Crystal  Space group  System  Method  Result
AlIrTaLi  #216  +4.5% biaxial (001) strain at constant perpendicular cell length  GGA-PBEsol  lowest optical phonon at the zone centre (negative if imaginary) 135.1 cm⁻¹
Be7CdS5Se3  #156  under biaxial strain of +0.5% in the (0001) plane  GGA-PBEsol  lowest optical phonon at the zone centre (negative if imaginary) 38.17 cm⁻¹; mean electronic relative permittivity 5.846; long-wavelength refractive index (mean over directions) 2.418; birefringence (extraordinary less ordinary index) 0.052
Ba2N2F  #15  under biaxial strain of +2% in the (001) plane  r²SCAN  lowest optical phonon at the zone centre (negative if imaginary) 57.88 cm⁻¹
In4GaAl3Sb8  P-4m2  -  PET-OMat-S (machine-learned potential)  lowest optical phonon at the zone centre (negative if imaginary) 27.91 cm⁻¹; mean lattice thermal conductivity at 300 K 10.20 W/(m K); lattice thermal conductivity across the c axis at 300 K 11.34 W/(m K); lattice thermal conductivity along the c axis at 300 K 7.927 W/(m K); mean lattice thermal conductivity at 300 K with a single isotope of each element 10.27 W/(m K)
SnHgMg2  #225  -  PET-MAD-S 1.6 (machine-learned potential)  lowest optical phonon at the zone centre (negative if imaginary) 66.20 cm⁻¹
Ga6AlAs7  I-4m2  -  r²SCAN  lowest optical phonon at the zone centre (negative if imaginary) 49.91 cm⁻¹; mean lattice thermal conductivity at 300 K 30.99 W/(m K); lattice thermal conductivity across the c axis at 300 K 35.84 W/(m K); mean lattice thermal conductivity at 300 K with a single isotope of each element 31.57 W/(m K)
BaLi4P2  #166  -  SevenNet-0+D3(BJ) (machine-learned potential)  lowest optical phonon at the zone centre (negative if imaginary) 81.73 cm⁻¹
Y5InN6  P2/m  +2.4% biaxial strain in the (010) plane, other dimensions held  GGA-PBEsol  lowest optical phonon at the zone centre (negative if imaginary) 60.76 cm⁻¹
CoLaSi  #129  lattice fixed to that of YCoSi  GGA-PBEsol  lowest optical phonon at the zone centre (negative if imaginary) 99.78 cm⁻¹
AuNbTi  #129  +2.4% uniaxial deformation along [100], cell otherwise fixed  r²SCAN  lowest optical phonon at the zone centre (negative if imaginary) 77.72 cm⁻¹
GaFeMn2  #216  under biaxial strain of -3% in the (001) plane  PET-OMat-S (machine-learned potential)  lowest optical phonon at the zone centre (negative if imaginary) 182.6 cm⁻¹
LaSbO4  #88  -  GGA-PBEsol  lowest optical phonon at the zone centre (negative if imaginary) 75.84 cm⁻¹; mean electronic relative permittivity 4.511; long-wavelength refractive index (mean over directions) 2.124; birefringence (extraordinary less ordinary index) -0.018